Compound & Space group & Functional & Remark & Result \\
\hline
Ta2Mo8AlNi & P-1 & EAM (force field) & - & volume 15.8 Å³ per atom \\
NaCeAu2P2 & P-3m1 & r²SCAN & - & states at the Fermi level per eV per atom of its element (Ce 5d) 0.14; states at the Fermi level per eV per atom of its element (Ce 4f) 0.062; states at the Fermi level per eV per atom of its element (Au 5d) 0.019; states at the Fermi level per eV per atom of its element (P 3p) 0.045 \\
CsNd2Ag3Te5 & Cmcm & r2SCAN+rVV10 & 4f levels left out & energy above hull 0.0 meV/atom; density 6.55 g/cm³; formation energy with spin-orbit coupling -1.061 eV/atom \\
CuCdPu2O8 & Cmmm & r²SCAN & - & hole mass (along c) 2.3 m_e; hole mass (along a) 16 m_e; hole mass (along b) 33 m_e \\